DFT results

With r2SCAN, we obtain for MgBeAl4Si2N8 [Pm] a net magnetization of 0.00 μ_B/atom.
Calculations on W$_3$VS$_6$Se$_2$ [P3m1] with rVV10 yield an electronic DOS in a window of about ±0.4 eV centered on the Fermi energy of 0.143 states/eV per atom, a spin polarisation near the Fermi level of -27.66 %, an arithmetic mean of the Voigt and Reuss shear moduli of 34.15 GPa, an isotropic Young's modulus in the Voigt–Reuss–Hill (VRH) scheme of 85.13 GPa, an elastic stiffness constant C$_{11}$ of 199.8 GPa and an elastic stiffness constant C$_{12}$ of 50.10 GPa.
With r²SCAN+rVV10, we obtain for LiGa(BO$_3$)(OH)·H$_2$O [Cc] an electron effective mass along a direction 9° from [001] of 0.54 m_0, an electron effective mass along the b axis of 0.57 m_0 and an effective mass of electrons at an angle of 9° to the normal of the (100) plane of 0.58 m_0.
With r2SCAN, we obtain for Mg$_{2}$N$_{3}$Pu [Pnma] an E_above_hull of 0.0 meV per atom, an E$_{coh}$ of 4.65 eV atom⁻¹, a ρ$_{calc}$ of 7.79 g/cm3 and an energy of formation including the spin-orbit interaction of -1.198 eV atom⁻¹.
Calculations on zinc-blende GaP [F$\bar{4}$3m] with r²SCAN+D3(BJ)-ATM yield a computed bandgap energy of 1.83 eV. Measurements on it find a band gap of 2.24 eV (sphalerite, 298 K).
With HSE06, we obtain for Ag2TcF8 [C2/m] a computed band gap in one spin channel of 3.97 eV.
With PET-OMat-S (machine-learned potential), we obtain for CaZrPt$_2$Sn [I$\bar{4}$m2] an arithmetic mean of the Voigt and Reuss shear moduli of 22.09 GPa, an isotropic Young's modulus in the Voigt–Reuss–Hill (VRH) scheme of 61.77 GPa, an elastic stiffness constant C$_{11}$ of 112.8 GPa, an elastic stiffness constant C$_{12}$ of 88.35 GPa, an elastic stiffness constant C$_{13}$ of 89.67 GPa and an elastic stiffness constant C$_{33}$ of 167.4 GPa.
Calculations on the Mössbauer hyperfine parameters of 99Ru in RuZn$_3$ [Pm$\bar{3}$m] with r2SCAN yield an isomer shift (IS) at the Ru site relative to Ru metal of -0.74 mm/s and a nuclear quadrupole coupling constant of ruthenium of 0.00 mm/s.